Simulation summary

Formula, Space group, Theory, Elastic constant C11 [GPa], Elastic constant C12 [GPa], Elastic constant C13 [GPa], Elastic constant C33 [GPa], Elastic constant C44 [GPa], Elastic constant C66 [GPa]
CoGa₅Tm, P4/mmm, r2SCAN meta-GGA, 197, 40.2, 59.2, 190, 58.3, 52.2